Task: estimate the r²SCAN+rVV10 result for Ir5Rh3 [P4/mmm].
Answer: volume of the unit cell (Z = 1) 111.2 Å³

Task: estimate the PET-OMat-S (machine-learned potential) result for Hf6CN5 [C2/m].
Answer: cell volume V 283.6 Å³, number of formula units Z 2 and volume per atom 11.82 Å³

Task: estimate the r²SCAN result for fcc platinum.
Answer: unit cell volume (4 atoms) 61.18 Å³

Task: estimate the SevenNet-l3i5 (machine-learned potential) result for PbCaO2 [Pmma].
Answer: unit cell volume (8 atoms) 133.2 Å³ and volume per atom 16.65 Å³

Q: What does vdW-DF-C09 give for HfNiAg [I4mm]?
A: The cell volume is 95.14 Å³ and the number of formula units Z is 2.

Q: What does GGA-PBE give for Pb2AlTaO6 [P4/mmm]?
A: The cell volume is 125.7 Å³ and the number of formula units Z is 1.

Task: estimate the HSE06+D3 result for half-Heusler zirconium nickel tin.
Answer: cell volume 217.1 Å³ and number of atoms in the cell 12

Task: estimate the SG4 result for LiZrNiIn [P4_222].
Answer: cell volume V (16 atoms) 261.0 Å³ and volume per atom 16.31 Å³

Q: What does r²SCAN give for ScPt3B [Cmm2]?
A: The volume of the conventional unit cell is 295.4 Å³, the number of atoms in the cell is 20 and the volume per atom is 14.77 Å³.

Task: estimate the LDA result for LaYV2O8 [I-4m2].
Answer: unit cell volume 325.2 Å³, number of atoms in the cell 24 and volume per atom 13.55 Å³

Q: What does r²SCAN give for Sm3Re2O9 [P-1]?
A: The unit cell volume (Z = 2) is 362.6 Å³.

Q: What does rev-vdW-DF2 give for PbO (lead(II) oxide) [Pnma]?
A: The cell volume V is 148.4 Å³ and the number of formula units Z is 4.